According to PBE0, Cs2ZnGe3Te8 [P212121] has a theoretical VBM–CBM gap of 2.0 eV. Measurements on Cs2ZnGe3Te8 (P212121) find a band gap of 1.07 eV (orthorhombic).
At the HSE06 hybrid DFT level, La2CuO2 [I4/mmm] (on the lattice of La2ZnO2) shows a theoretical VBM–CBM gap of 0.0 eV.
At the HSE06+D3(BJ) level, WRe2S5Te [P3m1] shows a theoretical VBM–CBM gap of 0.0 eV.
According to r²SCAN+rVV10, HfSnPt2S8 [P2/m] (-1% biaxial strain in the (001) plane) (remark: doubtful: the gap is so narrow that the bands may be crossed or inverted) has a theoretical VBM–CBM gap of 0.1 eV.
At the MS2 level, HfNb2S2 [I4mm] shows a theoretical VBM–CBM gap of 0.0 eV.
According to HSE06 hybrid DFT, Rb2ZnCdAs2 [P-4m2] has a theoretical VBM–CBM gap of 0.7 eV.
At the HSE06 hybrid DFT level, Ni5Pd [Pmmn] shows a theoretical VBM–CBM gap of 0.0 eV.
At the HSE06 hybrid DFT level, antiperovskite Mg3BiN shows a theoretical VBM–CBM gap of 1.3 eV.
According to HSE06 hybrid DFT, CsRbCaBr4 [I4mm] (on the lattice of CsRbCaCl4) has a theoretical VBM–CBM gap of 5.8 eV.
According to DD-RSH-CAM, Mg2V2O7 (magnesium pyrovanadate) [P-1] has a theoretical VBM–CBM gap of 6.1 eV.
According to HSE06 hybrid DFT, InZn2Sn [Fm-3m] has a theoretical VBM–CBM gap of 0.0 eV.
At the HSE06 hybrid DFT level, TaNbSe3 [Ama2] shows a theoretical VBM–CBM gap of 0.0 eV.